Simulation summary

(101)-oriented CdZn₂Te₃ surface in Cc, Te-terminated, with CdZn₂Te beneath, from the bulk band edges
functional: HSE06
surface electron affinity: 3.6 eV

(111)-oriented Sr₂SnGeTe₄ surface in P2/m, Sr₂SnGeTe₄-terminated, with Sr₂SnGeTe₄ beneath, from the bulk band edges
functional: r²SCAN+rVV10
surface electron affinity: 2.8 eV

(110)-oriented CsMnF₄ surface in P4/n, F-terminated, with CsMnF₂ beneath, from the bulk band edges
functional: HSE06
surface electron affinity: 3.6 eV

(011̄2)-oriented AgCoF₃ surface in R3̄c, AgF-terminated, with F beneath, from the bulk band edges
functional: HSE06
surface electron affinity: 3.6 eV

(110)-oriented Cs₃CoBr₅ surface in I4/mcm, Cs₂Br₂-terminated, with Cs beneath, from the bulk band edges
functional: r²SCAN+U+rVV10
surface electron affinity: 3.0 eV

CO2 in P42/mnm, (100) surface, ending in O over C, from the bulk band edges
functional: r²SCAN+rVV10
surface electron affinity: 2.1 eV

(101)-oriented rutile-type MgH₂ surface, H-terminated, with Mg beneath, from the bulk band edges
functional: r2SCAN
surface electron affinity: 2.0 eV

(112̄0)-oriented Cd₃HgZnS₅ surface in R3m, 6.1 Å film
functional: r2SCAN
surface electron affinity: 4.1 eV

(210)-oriented Zn₂Ge₃O₈ surface in P4₃32, O-terminated, with a half layer of Zn and Ge₂O₃ beneath, from the bulk band edges
functional: HSE06
surface electron affinity: 4.0 eV

(100)-oriented Bi₄CoAl₇O₁₈ surface in P2, Bi-terminated, with AlO₂ beneath, from the bulk band edges
functional: r²SCAN+U
surface electron affinity: 2.2 eV

PbTiO3 in P2/c, (110) surface, ending in O over PbTi, from the bulk band edges
functional: HSE06
surface electron affinity: 2.9 eV

(010)-oriented MoO₃ surface in Cmcm, O-terminated, with Mo beneath, from the bulk band edges
functional: HSE06
surface electron affinity: 7.9 eV
experiment: MoO3 (Pnma): surface electron affinity = 6.4 eV

(110)-oriented HgGeSe surface in Pmn2₁, 6.6 Å film
functional: HSE12
surface electron affinity: 3.9 eV

Hf₅Se₆Te₄ in Cm, two-dimensional (2D) nanosheet, 2 layers
functional: r²SCAN+D3(BJ)
surface electron affinity: 4.9 eV

(111)-oriented C₁₈H₃₀CdN₄O₆S₂ surface in P1̄, terminated by 2 H, with OH (out of OH₂), H (out of OH₂) and C beneath, from the bulk band edges
functional: HSE06
surface electron affinity: 2.6 eV

(001)-oriented BeP₂ surface in P2₁/c, 3.4 Å film
functional: PBEsol+D3(BJ)
surface electron affinity: 4.5 eV

(0001)-oriented glaserite-type K₃YV₂O₈ surface, terminated by a half layer of K, with O beneath, from the bulk band edges
functional: r2SCAN
surface electron affinity: 2.6 eV

Sn₄Se₃Te, two-dimensional (2D) nanosheet, +0.75% biaxial strain in its plane
functional: r2SCAN
electron affinity: 3.2 eV

(100)-oriented YCuOSe surface in P4/nmm, 5.8 Å film
functional: mBEEF
surface electron affinity: 2.9 eV

CaWF5 in C2/c, (11-2) surface, ending in 2 F over F, from the bulk band edges
functional: r²SCAN+U
surface electron affinity: 2.3 eV

(100)-oriented RuIn₃ surface in P4₂/mnm, terminated by a half layer of In, with RuIn₂ beneath, from the bulk band edges
functional: HSE06
surface electron affinity: 3.6 eV

Cs2Cd2SPo2 in C2/m, (010) surface, 11.8 Å film
functional: HISS
surface electron affinity: 2.8 eV

(001)-oriented Ruddlesden–Popper Ba₃Sn₂O₇ surface, O-terminated, with Ba beneath, from the bulk band edges
functional: HSE06
surface electron affinity: 1.2 eV

YbOBr in P4/nmm, sheet, 2 layers
functional: optB86b-vdW
remark: 4f levels left out
surface electron affinity: 2.9 eV